First-principles data

1. rhombohedral intermetallic BaIr2Cu (space group R3m): r2SCAN Ba 5d projected DOS at the Fermi level (states/eV per Ba atom) 0.13, Ir 5d projected DOS at the Fermi level (states/eV per Ir atom) 0.71, Cu 3d projected DOS at the Fermi level (states/eV per Cu atom) 0.16
2. orthorhombic intermetallic Zr4PtCu3 (space group Pmm2): r2SCAN Zr 4d projected DOS at the Fermi level (states/eV per Zr atom) 1.02, Pt 5d projected DOS at the Fermi level (states/eV per Pt atom) 0.17, Cu 3d projected DOS at the Fermi level (states/eV per Cu atom) 0.12
3. trigonal Sc9In3O2 (scandium indium oxide) (space group P-3m1): r2SCAN Sc 3d projected DOS at the Fermi level (states/eV per Sc atom) 0.81, In 5s projected DOS at the Fermi level (states/eV per In atom) 0.002, In 5p projected DOS at the Fermi level (states/eV per In atom) 0.045, O 2p projected DOS at the Fermi level (states/eV per O atom) 0.037
4. Sc2Ta3Ge4 (space group P21/c): r2SCAN Sc 3d projected DOS at the Fermi level (states/eV per Sc atom) 0.48, Ta 5d projected DOS at the Fermi level (states/eV per Ta atom) 0.63, Ge 4s projected DOS at the Fermi level (states/eV per Ge atom) 0.006, Ge 4p projected DOS at the Fermi level (states/eV per Ge atom) 0.10
5. monoclinic intermetallic MgAgAu4 (space group C2/m): r2SCAN Ag 4d projected DOS at the Fermi level (states/eV per Ag atom) 0.045, Au 5d projected DOS at the Fermi level (states/eV per Au atom) 0.071
6. Ti4CrCo10Ge5 (space group R-3m): r2SCAN Ti 3d projected DOS at the Fermi level (states/eV per Ti atom) 0.38, Cr 3d projected DOS at the Fermi level (states/eV per Cr atom) 0.87, Co 3d projected DOS at the Fermi level (states/eV per Co atom) 0.17, Ge 4s projected DOS at the Fermi level (states/eV per Ge atom) 0.012, Ge 4p projected DOS at the Fermi level (states/eV per Ge atom) 0.11
7. tetragonal V3B2 (vanadium boride) (space group P4/mbm): r2SCAN V 3d projected DOS at the Fermi level (states/eV per V atom) 0.44, B 2p projected DOS at the Fermi level (states/eV per B atom) 0.058
8. tetragonal Sr4InO5 (strontium indium oxide) (space group I4): r2SCAN Sr 4d projected DOS at the Fermi level (states/eV per Sr atom) 0.030, In 5s projected DOS at the Fermi level (states/eV per In atom) 0.45, In 5p projected DOS at the Fermi level (states/eV per In atom) 0.12, O 2p projected DOS at the Fermi level (states/eV per O atom) 0.10
9. hexagonal CeReH9 (cerium rhenium hydride) (space group P63/mmc): r2SCAN Ce 5d projected DOS at the Fermi level (states/eV per Ce atom) 0.39, Ce 4f projected DOS at the Fermi level (states/eV per Ce atom) 1.10, Re 5d projected DOS at the Fermi level (states/eV per Re atom) 0.57, H 1s projected DOS at the Fermi level (states/eV per H atom) 0.015
10. hcp Sc: r2SCAN Sc 3d projected DOS at the Fermi level (states/eV per Sc atom) 0.75
11. Y5GaSi2 (space group I4/mcm): r2SCAN Y 4d projected DOS at the Fermi level (states/eV per Y atom) 0.70, Ga 4s projected DOS at the Fermi level (states/eV per Ga atom) 0.008, Ga 4p projected DOS at the Fermi level (states/eV per Ga atom) 0.13, Si 3p projected DOS at the Fermi level (states/eV per Si atom) 0.11
12. monoclinic intermetallic CrRu2 (space group C2/m): r2SCAN Cr 3d projected DOS at the Fermi level (states/eV per Cr atom) 0.74, Ru 4d projected DOS at the Fermi level (states/eV per Ru atom) 0.65